Simulation summary

- Y₃ScNi₄Bi₄ (P4̄3m): PET-OMAD-S (machine-learned potential) B_0 86 GPa
- K3Ni2P2 (C2/m): PBEsol, from the Fermi surface mean plasma frequency 1.71 eV
- Y2AsO4(N3) (P-1): r2SCAN+rVV10 total bandwidth of hyperbolic dispersion 571 cm⁻¹, wavenumber of the lowest infrared-active vibration 81 cm⁻¹
- SrY₃Bi₄ (Pm3̄m): r²SCAN volume per atom 33.1 Å³ per atom